DFT results

When 6H-Ba₃GdRu₂O₉ is calculated with r2SCAN meta-GGA, the S_vib(50 K) is 42 J/(mol K), the S_vib(100 K) is 125 J/(mol K), the S_vib(200 K) is 273 J/(mol K), the S_vib(298 K) is 387 J/(mol K), the S_vib(600 K) is 621 J/(mol K) and the S_vib(1000 K) is 806 J/(mol K). We ran r2SCAN+rVV10 on Bi4Te3Se3 [R3m] and found that its S_vib(50 K) is 98 J/(mol K), its S_vib(100 K) is 224 J/(mol K), its S_vib(200 K) is 382 J/(mol K), its S_vib(298 K) is 479 J/(mol K), its S_vib(600 K) is 652 J/(mol K) and its S_vib(1000 K) is 779 J/(mol K). When Al₃Te₃I [Pnma] is calculated with r2SCAN+rVV10, the S_vib(50 K) is 51.1 J/(mol K), the S_vib(100 K) is 112.7 J/(mol K), the S_vib(200 K) is 203.7 J/(mol K), the S_vib(298 K) is 265.3 J/(mol K), the S_vib(600 K) is 382.2 J/(mol K) and the S_vib(1000 K) is 470.4 J/(mol K). We ran r2SCAN meta-GGA on Na₃WO₄F [Pnma] and found that its S_vib(50 K) is 23.4 J/(mol K), its S_vib(100 K) is 72.0 J/(mol K), its S_vib(200 K) is 162.0 J/(mol K), its S_vib(298 K) is 230.4 J/(mol K), its S_vib(600 K) is 368.1 J/(mol K) and its S_vib(1000 K) is 477.9 J/(mol K). We ran r2SCAN+rVV10 on Au₂SnF₈ (gold tin fluoride) [P-1] and found that its S_vib(50 K) is 40 J/(mol K), its S_vib(100 K) is 104 J/(mol K), its S_vib(200 K) is 218 J/(mol K), its S_vib(298 K) is 304 J/(mol K), its S_vib(600 K) is 477 J/(mol K) and its S_vib(1000 K) is 613 J/(mol K). We ran r2SCAN meta-GGA on GdB₃O₆ [C2/c] and found that its S_vib(50 K) is 8 J/(mol K), its S_vib(100 K) is 33 J/(mol K), its S_vib(200 K) is 87 J/(mol K), its S_vib(298 K) is 136 J/(mol K), its S_vib(600 K) is 257 J/(mol K) and its S_vib(1000 K) is 368 J/(mol K). We ran r2SCAN meta-GGA on RbGaH2AsO4F3 [C2/c] and found that its S_vib(50 K) is 34 J/(mol K), its S_vib(100 K) is 86 J/(mol K), its S_vib(200 K) is 182 J/(mol K), its S_vib(298 K) is 258 J/(mol K), its S_vib(600 K) is 420 J/(mol K) and its S_vib(1000 K) is 556 J/(mol K). When kesterite Cu₂BeSnSe₄ is calculated with r2SCAN meta-GGA, the S_vib(50 K) is 36.8 J/(mol K), the S_vib(100 K) is 102.4 J/(mol K), the S_vib(200 K) is 205.6 J/(mol K), the S_vib(298 K) is 276.8 J/(mol K), the S_vib(600 K) is 409.6 J/(mol K) and the S_vib(1000 K) is 510.4 J/(mol K). We ran r2SCAN+U on Mg3VO4 [P2/c] and found that its S_vib(50 K) is 1.6 J/(mol K), its S_vib(100 K) is 12.8 J/(mol K), its S_vib(200 K) is 62.4 J/(mol K), its S_vib(298 K) is 114.4 J/(mol K), its S_vib(600 K) is 232.8 J/(mol K) and its S_vib(1000 K) is 330.4 J/(mol K). We ran r2SCAN meta-GGA on La₂Cu₂O₅ (lanthanum copper oxide) [P4₂/m] and found that its S_vib(50 K) is 13.5 J/(mol K), its S_vib(100 K) is 53.1 J/(mol K), its S_vib(200 K) is 137.7 J/(mol K), its S_vib(298 K) is 206.1 J/(mol K), its S_vib(600 K) is 348.3 J/(mol K) and its S_vib(1000 K) is 459.9 J/(mol K). We ran r2SCAN meta-GGA on SrAg₂SnF₈ (strontium silver tin fluoride) [P2/m] and found that its S_vib(50 K) is 53 J/(mol K), its S_vib(100 K) is 136 J/(mol K), its S_vib(200 K) is 272 J/(mol K), its S_vib(298 K) is 372 J/(mol K), its S_vib(600 K) is 568 J/(mol K) and its S_vib(1000 K) is 718 J/(mol K). We ran r2SCAN+U on Fe₂V(PO₄)₃ [C2/c] and found that its S_vib(50 K) is 16 J/(mol K), its S_vib(100 K) is 65 J/(mol K), its S_vib(200 K) is 182 J/(mol K), its S_vib(298 K) is 284 J/(mol K), its S_vib(600 K) is 526 J/(mol K) and its S_vib(1000 K) is 734 J/(mol K). We ran r2SCAN+U on KCr(C2O4)2·2H2O [C2/m] and found that its S_vib(50 K) is 36 J/(mol K), its S_vib(100 K) is 100 J/(mol K), its S_vib(200 K) is 214 J/(mol K), its S_vib(298 K) is 310 J/(mol K), its S_vib(600 K) is 536 J/(mol K) and its S_vib(1000 K) is 740 J/(mol K). When SrAgF₄ (strontium silver fluoride) [I4/mcm] is calculated with r2SCAN meta-GGA, the S_vib(50 K) is 17.4 J/(mol K), the S_vib(100 K) is 55.2 J/(mol K), the S_vib(200 K) is 124.2 J/(mol K), the S_vib(298 K) is 175.2 J/(mol K), the S_vib(600 K) is 273.6 J/(mol K) and the S_vib(1000 K) is 348.6 J/(mol K). We ran r2SCAN+rVV10 on In₄SnSe₈ (indium tin selenide) [R3m] and found that its S_vib(50 K) is 84 J/(mol K), its S_vib(100 K) is 213 J/(mol K), its S_vib(200 K) is 403 J/(mol K), its S_vib(298 K) is 524 J/(mol K), its S_vib(600 K) is 746 J/(mol K) and its S_vib(1000 K) is 911 J/(mol K). When Na₂O₂ (sodium oxide) [P-62m] is calculated with r2SCAN meta-GGA, the S_vib(50 K) is 3.2 J/(mol K), the S_vib(100 K) is 18.8 J/(mol K), the S_vib(200 K) is 58.0 J/(mol K), the S_vib(298 K) is 89.2 J/(mol K), the S_vib(600 K) is 152.0 J/(mol K) and the S_vib(1000 K) is 201.2 J/(mol K). Experiment gives it a standard entropy of 95 J/(mol K) (hexagonal, 298 K). When Ba₃P₁₄ (barium phosphide) [P2₁/c] is calculated with r2SCAN meta-GGA, the S_vib(50 K) is 82 J/(mol K), the S_vib(100 K) is 192 J/(mol K), the S_vib(200 K) is 376 J/(mol K), the S_vib(298 K) is 513 J/(mol K), the S_vib(600 K) is 787 J/(mol K) and the S_vib(1000 K) is 1000 J/(mol K). We ran r2SCAN+rVV10 on Ba2CdBr6 [P21/c] and found that its S_vib(50 K) is 88.2 J/(mol K), its S_vib(100 K) is 202.5 J/(mol K), its S_vib(200 K) is 344.7 J/(mol K), its S_vib(298 K) is 432.0 J/(mol K), its S_vib(600 K) is 586.8 J/(mol K) and its S_vib(1000 K) is 701.1 J/(mol K). When KAg2FeV2O8 [P-3] is calculated with r2SCAN+U, the S_vib(50 K) is 43 J/(mol K), the S_vib(100 K) is 120 J/(mol K), the S_vib(200 K) is 255 J/(mol K), the S_vib(298 K) is 357 J/(mol K), the S_vib(600 K) is 568 J/(mol K) and the S_vib(1000 K) is 738 J/(mol K). We ran r2SCAN meta-GGA on Nb2GaC MAX phase [P63/mmc] and found that its S_vib(50 K) is 6.4 J/(mol K), its S_vib(100 K) is 27.2 J/(mol K), its S_vib(200 K) is 67.2 J/(mol K), its S_vib(298 K) is 98.0 J/(mol K), its S_vib(600 K) is 160.4 J/(mol K) and its S_vib(1000 K) is 209.6 J/(mol K). When CuScOSe [P4/nmm] is calculated with r2SCAN meta-GGA, the S_vib(50 K) is 13.6 J/(mol K), the S_vib(100 K) is 41.2 J/(mol K), the S_vib(200 K) is 86.4 J/(mol K), the S_vib(298 K) is 119.6 J/(mol K), the S_vib(600 K) is 184.4 J/(mol K) and the S_vib(1000 K) is 234.0 J/(mol K). When Ba3YRhO6 [R-3c] is calculated with r2SCAN meta-GGA, the S_vib(50 K) is 23 J/(mol K), the S_vib(100 K) is 80 J/(mol K), the S_vib(200 K) is 189 J/(mol K), the S_vib(298 K) is 276 J/(mol K), the S_vib(600 K) is 451 J/(mol K) and the S_vib(1000 K) is 587 J/(mol K). We ran r2SCAN meta-GGA on herderite (CaBe(PO₄)F) and found that its S_vib(50 K) is 4.8 J/(mol K), its S_vib(100 K) is 24.0 J/(mol K), its S_vib(200 K) is 73.6 J/(mol K), its S_vib(298 K) is 117.6 J/(mol K), its S_vib(600 K) is 224.0 J/(mol K) and its S_vib(1000 K) is 316.0 J/(mol K). When BaFeN₂ (barium iron nitride) [Cmce] is calculated with r2SCAN meta-GGA, the S_vib(50 K) is 11.2 J/(mol K), the S_vib(100 K) is 32.8 J/(mol K), the S_vib(200 K) is 70.8 J/(mol K), the S_vib(298 K) is 100.4 J/(mol K), the S_vib(600 K) is 161.6 J/(mol K) and the S_vib(1000 K) is 210.8 J/(mol K). When CuGaI₄ (copper gallium iodide) [I-4] is calculated with r2SCAN+rVV10, the S_vib(50 K) is 67.2 J/(mol K), the S_vib(100 K) is 139.2 J/(mol K), the S_vib(200 K) is 231.6 J/(mol K), the S_vib(298 K) is 288.6 J/(mol K), the S_vib(600 K) is 391.8 J/(mol K) and the S_vib(1000 K) is 468.0 J/(mol K). When thiospinel NiRh₂S₄ is calculated with r2SCAN meta-GGA, the S_vib(50 K) is 10.5 J/(mol K), the S_vib(100 K) is 44.8 J/(mol K), the S_vib(200 K) is 119.0 J/(mol K), the S_vib(298 K) is 177.1 J/(mol K), the S_vib(600 K) is 291.9 J/(mol K) and the S_vib(1000 K) is 379.4 J/(mol K). We ran r2SCAN meta-GGA on tetragonal Na3SbS4 [P-421c] and found that its S_vib(50 K) is 40.0 J/(mol K), its S_vib(100 K) is 109.6 J/(mol K), its S_vib(200 K) is 215.2 J/(mol K), its S_vib(298 K) is 287.2 J/(mol K), its S_vib(600 K) is 421.6 J/(mol K) and its S_vib(1000 K) is 522.4 J/(mol K). When Rb₄In₂S₅ (rubidium indium sulfide) [P-1] is calculated with r2SCAN+rVV10, the S_vib(50 K) is 94 J/(mol K), the S_vib(100 K) is 206 J/(mol K), the S_vib(200 K) is 361 J/(mol K), the S_vib(298 K) is 462 J/(mol K), the S_vib(600 K) is 648 J/(mol K) and the S_vib(1000 K) is 786 J/(mol K). We ran r2SCAN+U on FePdO₄ (iron palladium oxide) [I4₁md] and found that its S_vib(50 K) is 4.2 J/(mol K), its S_vib(100 K) is 21.0 J/(mol K), its S_vib(200 K) is 64.8 J/(mol K), its S_vib(298 K) is 105.0 J/(mol K), its S_vib(600 K) is 194.4 J/(mol K) and its S_vib(1000 K) is 267.0 J/(mol K). When La₇Rh₃ intermetallic [P6₃mc] is calculated with r2SCAN meta-GGA, the S_vib(50 K) is 121 J/(mol K), the S_vib(100 K) is 260 J/(mol K), the S_vib(200 K) is 423 J/(mol K), the S_vib(298 K) is 521 J/(mol K), the S_vib(600 K) is 694 J/(mol K) and the S_vib(1000 K) is 822 J/(mol K). When NdScGe (neodymium scandium germanide) [I4/mmm] is calculated with r2SCAN meta-GGA, the S_vib(50 K) is 12.3 J/(mol K), the S_vib(100 K) is 40.8 J/(mol K), the S_vib(200 K) is 84.3 J/(mol K), the S_vib(298 K) is 112.2 J/(mol K), the S_vib(600 K) is 163.5 J/(mol K) and the S_vib(1000 K) is 201.6 J/(mol K). We ran r2SCAN+U on Ca₂ZrMoO₆ (calcium zirconium molybdenum oxide) [P2₁/c] and found that its S_vib(50 K) is 8 J/(mol K), its S_vib(100 K) is 42 J/(mol K), its S_vib(200 K) is 126 J/(mol K), its S_vib(298 K) is 198 J/(mol K), its S_vib(600 K) is 351 J/(mol K) and its S_vib(1000 K) is 473 J/(mol K).